Q: What does rev-vdW-DF2 give for Sn<sub>4</sub>Si<sub>4</sub>C<sub>5</sub>Ge<sub>3</sub> (P3m1, #156)?
A: The unit cell volume (16 atoms) is 276.9 Å³.

Q: What does r2SCAN meta-GGA give for ZrNb<sub>2</sub>MoN<sub>4</sub> (Cm, #8)?
A: The unit cell volume is 176.6 Å³, the number of formula units Z is 2 and the volume per atom is 11.04 Å³.

Q: What does DFT (PBE) give for monoclinic lithium metaborate?
A: The unit cell volume is 157.9 Å³, the number of atoms in the cell is 16 and the volume per atom is 9.870 Å³.

Q: What does r2SCAN+D4 give for (SOF<sub>3</sub>)(BF<sub>4</sub>) (R3m, #160)?
A: The unit cell volume (hexagonal axes, 30 atoms) is 378.9 Å³.

Q: What does rev-vdW-DF2 give for GeSnTe<sub>4</sub> (Cmc2<sub>1</sub>, #36)?
A: The unit cell volume is 744.1 Å³, the number of atoms in the cell is 24 and the volume per atom is 31.01 Å³.

Q: What does DFT (PBEsol) give for Ca<sub>4</sub>PdCd<sub>3</sub> (Im-3m, #229)?
A: The unit cell volume is 402.6 Å³, the number of atoms in the cell is 16 and the volume per atom is 25.16 Å³.

Q: What does r2SCAN meta-GGA give for RbPtCu<sub>5</sub>AlAs<sub>2</sub> (P3m1, #156)?
A: The unit cell volume is 175.6 Å³ and the number of formula units Z is 1.

Task: estimate the r2SCAN meta-GGA result for rhodium silicide (P2<sub>1</sub>/c, #14).
Answer: unit cell volume 105.6 Å³ and number of atoms in the cell 8

Task: estimate the r2SCAN meta-GGA result for La4Al6O15 (C2/c).
Answer: unit cell volume 1352 Å³ and number of formula units Z 4

Q: What does PET-OMat-S (machine-learned potential) give for Li<sub>3</sub>CuCl<sub>4</sub> (I-42m, #121)?
A: The unit cell volume is 327.7 Å³ and the number of atoms in the cell is 16.

Q: What does r2SCAN meta-GGA give for Ba<sub>3</sub>Hf<sub>2</sub>Se<sub>7</sub> (I4/mmm, #139)?
A: The unit cell volume is 718.2 Å³ and the number of formula units Z is 2.

Q: What does PET-OMAD-S (machine-learned potential) give for BaZn<sub>2</sub>AsSb (P4/nmm, #129)?
A: The unit cell volume is 236.2 Å³, the number of formula units Z is 2 and the volume per atom is 23.62 Å³.

Task: estimate the r2SCAN+rVV10 result for Bi<sub>2</sub>GaSnTe<sub>6</sub> (P2<sub>1</sub>/m, #11).
Answer: unit cell volume 2668 Å³ and number of formula units Z 8

Q: What does DFT (PBEsol) give for Al3Ga2P5 (R3m)?
A: The unit cell volume (hexagonal axes, 30 atoms) is 609.6 Å³.

Task: estimate the DFT (PBEsol) result for GaAl<sub>2</sub>P<sub>3</sub> (C222<sub>1</sub>, #20).
Answer: unit cell volume (Z = 4) 488.5 Å³

Task: estimate the DFT (PBEsol) result for CaMgZn<sub>2</sub>In (I-4m2, #119).
Answer: unit cell volume (10 atoms) 216.4 Å³